Zn7Al [Fm-3m] by HISS -> volume of the conventional unit cell (Z = 4) 487.1 Å³
CdIn2Br2Cl2 [C2/m] by r2SCAN+rVV10 -> unit cell volume 425.0 Å³, number of atoms in the cell 14, volume per atom 30.36 Å³